First-principles data

Formula & Space group & Method & Result \\
\hline
orthorhombic Al5AuMoNb & Pmm2 & r²SCAN-L & volume of the conventional unit cell 124.8 Å³; number of atoms in the cell 8 \\
monoclinic Ga2Al3AsSb4 & Cm & LAK & volume of the conventional unit cell 585.2 Å³; number of formula units Z 2 \\
rhombohedral ZrBaPI & R3m & PET-OMat-S (machine-learned potential) & volume of the conventional unit cell (hexagonal axes) 355.7 Å³; number of atoms in the cell 12 \\
TaMoS2Se2 & P3m1 & PBE+D3(BJ) & volume of the conventional unit cell 115.7 Å³; number of atoms in the cell 6 \\